DFT results

Sc$_{37}$Si$_{30}$S$_{7}$ (space group Amm2, orthorhombic) by r2SCAN meta-GGA → cell volume 2796 Å³, number of atoms in the cell 148
Rh$_{4}$Ni (space group C2/m, monoclinic) by PET-OMat-S (machine-learned potential) → unit-cell volume (10 atoms) 135.0 Å³
GeSe$_{2}$O$_{8}$ (space group C2/m, monoclinic) by HSE06+D3 (remark: doubtful: it relaxed to a cell whose proportions differ from the given one's by over 8%) → cell volume 324.6 Å³, number of atoms in the cell 22
BaZnGa2 (space group Cmcm) by DFT (PBEsol) → unit cell volume 371.9 Å³, number of formula units Z 4, volume per atom 23.24 Å³